{"formula": "Al₂GaAs₃", "sg": "I4̄m2, #119", "xc": "PBEsol", "volume of the unit cell (Z = 2) [Å³]": 274.3}
{"formula": "Cd₃SeTe₂", "sg": "Imm2, #44", "xc": "SevenNet-0 (machine-learned potential)", "volume of the unit cell [Å³]": 409.9, "number of atoms in the cell": 12, "volume per atom [Å³]": 34.16}
{"formula": "Ta₄WAs₅", "sg": "I4₁, #80", "xc": "r2SCAN+rVV10", "volume of the unit cell (Z = 4) [Å³]": 677.2}
{"formula": "Ca₈Mg₃Zn₃", "sg": "Amm2, #38", "xc": "PBEsol", "volume of the unit cell [Å³]": 814.3, "number of formula units Z": 2, "volume per atom [Å³]": 29.08}